Crystal; Space group; Functional; Fermi-level DOS including spin-orbit effects [per eV per atom]
Sn₃Te₃Se; P2₁/m, no. 11; r2SCAN+rVV10; 0.38
CaBePu₂N₄; Cmcm, no. 63; r2SCAN; 0.16
PaH₂Te; Pmmn, no. 59; r2SCAN; 0.13
MgNi2Sn; P63/mmc; r2SCAN; 0.46